Simulation summary

We ran r²SCAN+rVV10 on C2H8Cl2CuN4 (C2/c) and found that its elastic stiffness C11 is 24.8 GPa, its elastic stiffness C12 is 12.0 GPa, its elastic stiffness C13 is 10.5 GPa, its elastic stiffness C22 is 33.9 GPa, its elastic stiffness C23 is 10.6 GPa and its elastic stiffness C33 is 24.6 GPa.
We ran r2SCAN meta-GGA on Ti3Sn (Pmmn, No. 59) and found that its worst-axis resistivity scaling figure of merit ρ_0 × λ is 49.2 ×10⁻¹⁶ Ω m².
We ran r²SCAN+rVV10 on Pb2GeSSe5 (P3m1, No. 156) (fixed Sn2GeSSe5 cell) and found that its ⟨d_NN⟩ is 2.696 Å and its average distance from the Pb site to its 6 nearest neighbors is 2.772 Å.
When CoBiSe (Pmn21, No. 31) is calculated with HSEsol, the wavenumber of the lowest-lying optical phonon at the Brillouin zone centre (negative if imaginary) is 91.53 1/cm.
We ran r2SCAN meta-GGA on Pb7STe6 (C2/m) (+0.5% biaxial strain in the (001) plane) and found that its unit-cell edge length a is 15.22 Å, its lattice parameter b is 4.592 Å, its unit-cell parameter c is 13.64 Å, its mass density is 7.878 g cm⁻³, its ⟨d_NN⟩ is 3.167 Å and its shortest bond length from S to its first coordination sphere is 3.060 Å.
We ran N12 on SrZrTeO6 (P312, No. 149) and found that its Debye temperature from elastic constants is 396.7 K.
When the As_Al defect in a-Al0.4O0.6 is calculated with HSE06 hybrid DFT (remark: this method missed its lab check; a learned potential made the glass; often inside a band), the standard deviation of the site distribution of vertical levels for the 0 to +1 transition, referenced to the valence band top is 0.41 eV.
We ran DFT (PBEsol) on a neutral Pt-on-Sc antisite (site 2 of 3) in Sc5PtNi4 (P4/mmm) (40-atom cell, from the pure elements) (remark: doubtful) and found that its ΔE_f is -0.13 eV.